Computed values

PET-OMat-S (machine-learned potential) run on MoHf₂C₃ [P3m1] finished: GH = 39.43 GPa, Young's modulus (Voigt–Reuss–Hill average) = 109.9 GPa, single-crystal elastic constant C11 = 238.3 GPa, single-crystal elastic constant C12 = 151.9 GPa, single-crystal elastic constant C13 = 136.3 GPa, single-crystal elastic constant C33 = 225.7 GPa
r²SCAN run on TaFe₄Au [F4̄3m] (remark: doubtful) finished: GH = 59.89 GPa, Young's modulus (Voigt–Reuss–Hill average) = 160.1 GPa, single-crystal elastic constant C11 = 193.0 GPa, single-crystal elastic constant C12 = 148.2 GPa, single-crystal elastic constant C44 = 112.8 GPa, Poisson's ratio from the Hill-averaged bulk and shear moduli = 0.337
PET-OMat-S (machine-learned potential) run on Al₅InAs₆ [P31m] finished: GH = 36.64 GPa, Young's modulus (Voigt–Reuss–Hill average) = 92.49 GPa, E_mix (ref. InAs and AlAs, both P63mc) = 3.968 meV per atom, Poisson's ratio from the Hill-averaged bulk and shear moduli = 0.262, empirically predicted hardness HV = 5.533 GPa, speed of sound (longitudinal, polycrystalline) = 5.355 km/s
PET-OMat-S+D3(BJ) (machine-learned potential) run on LaScIn₂N₄ [C2/m] finished: GH = 63.62 GPa, Young's modulus (Voigt–Reuss–Hill average) = 165.0 GPa, Poisson's ratio from the Hill-averaged bulk and shear moduli = 0.297, speed of sound (longitudinal, polycrystalline) = 5.569 km/s, polycrystalline transverse sound velocity = 2.993 km/s, Debye temperature derived from elastic moduli = 415.6 K
SevenNet-l3i5 (machine-learned potential) run on Cs₂Se₂O₅ [P1] finished: GH = 3.48 GPa, Young's modulus (Voigt–Reuss–Hill average) = 9.27 GPa, Poisson's ratio from the Hill-averaged bulk and shear moduli = 0.332, speed of sound (longitudinal, polycrystalline) = 2.031 km/s, polycrystalline transverse sound velocity = 1.018 km/s, Debye temperature derived from elastic moduli = 112.3 K
EAM (force field) run on Fe2Co2Cu5Au3 [Cm] finished: GH = 32.32 GPa, Young's modulus (Voigt–Reuss–Hill average) = 89.10 GPa, Poisson's ratio from the Hill-averaged bulk and shear moduli = 0.378, speed of sound (longitudinal, polycrystalline) = 3.690 km/s, polycrystalline transverse sound velocity = 1.633 km/s, Debye temperature derived from elastic moduli = 233.4 K
SevenNet-0 (machine-learned potential) run on La2Ru4GeSb3 [P-4m2] finished: GH = 26.00 GPa, Young's modulus (Voigt–Reuss–Hill average) = 72.93 GPa, single-crystal elastic constant C11 = 160.6 GPa, single-crystal elastic constant C12 = 97.93 GPa, single-crystal elastic constant C13 = 113.9 GPa, single-crystal elastic constant C33 = 150.3 GPa
PET-OMat-S (machine-learned potential) run on Ti3AlTe6 [R-3] finished: GH = 21.00 GPa, Young's modulus (Voigt–Reuss–Hill average) = 49.48 GPa, single-crystal elastic constant C11 = 74.90 GPa, single-crystal elastic constant C12 = 15.91 GPa, single-crystal elastic constant C13 = 18.88 GPa, single-crystal elastic constant C33 = 20.50 GPa
MACE-MPA-0 (machine-learned potential) run on Ba2Bi2Se7 [Imma] finished: GH = 9.69 GPa, Young's modulus (Voigt–Reuss–Hill average) = 26.91 GPa, Poisson's ratio from the Hill-averaged bulk and shear moduli = 0.388, speed of sound (longitudinal, polycrystalline) = 3.063 km/s, polycrystalline transverse sound velocity = 1.309 km/s, Debye temperature derived from elastic moduli = 137.0 K
GGA-PBEsol run on ordered In₀.₆Ga₀.₄As [C2] finished: GH = 31.36 GPa, Young's modulus (Voigt–Reuss–Hill average) = 80.13 GPa, Poisson's ratio from the Hill-averaged bulk and shear moduli = 0.278, empirically predicted hardness HV = 4.736 GPa, speed of sound (longitudinal, polycrystalline) = 4.297 km/s, polycrystalline transverse sound velocity = 2.384 km/s
SevenNet-l3i5 (machine-learned potential) run on WRhPd₆ [P4/mmm] finished: GH = 57.28 GPa, Young's modulus (Voigt–Reuss–Hill average) = 156.6 GPa, single-crystal elastic constant C11 = 285.8 GPa, single-crystal elastic constant C12 = 125.2 GPa, single-crystal elastic constant C13 = 176.0 GPa, single-crystal elastic constant C33 = 245.1 GPa
SevenNet-l3i5 (machine-learned potential) run on NaAg₃TiTe₄ [P4̄3m] finished: GH = 5.65 GPa, Young's modulus (Voigt–Reuss–Hill average) = 15.86 GPa, single-crystal elastic constant C11 = 33.28 GPa, single-crystal elastic constant C12 = 24.85 GPa, single-crystal elastic constant C44 = 6.87 GPa, Poisson's ratio from the Hill-averaged bulk and shear moduli = 0.404
WC run on ordered Sc₀.₂₅Ga₀.₂₅Al₀.₅N [P4̄2m] finished: GH = 75.97 GPa, Young's modulus (Voigt–Reuss–Hill average) = 200.3 GPa, single-crystal elastic constant C11 = 239.9 GPa, single-crystal elastic constant C12 = 151.8 GPa, single-crystal elastic constant C13 = 155.8 GPa
PET-OMat-S (machine-learned potential) run on Ti₄AlGeC₂ [P6̄m2] finished: GH = 109.2 GPa, Young's modulus (Voigt–Reuss–Hill average) = 261.3 GPa, single-crystal elastic constant C11 = 288.6 GPa, single-crystal elastic constant C12 = 81.91 GPa, single-crystal elastic constant C13 = 62.64 GPa, single-crystal elastic constant C33 = 298.8 GPa
r²SCAN run on BaSn3S4 [Cmmm] finished: GH = 26.81 GPa, Young's modulus (Voigt–Reuss–Hill average) = 69.05 GPa, Poisson's ratio from the Hill-averaged bulk and shear moduli = 0.288, speed of sound (longitudinal, polycrystalline) = 4.326 km/s, polycrystalline transverse sound velocity = 2.362 km/s
GGA-PBEsol run on Al₆P₄AsSb [P3m1] finished: GH = 39.18 GPa, Young's modulus (Voigt–Reuss–Hill average) = 100.4 GPa, single-crystal elastic constant C11 = 134.7 GPa, single-crystal elastic constant C12 = 52.64 GPa, single-crystal elastic constant C13 = 39.88 GPa, single-crystal elastic constant C33 = 155.6 GPa